LaScC (Pmmn, No. 59)
functional: DFT (r2SCAN)
cell volume: 140.0 Å³
number of formula units Z: 2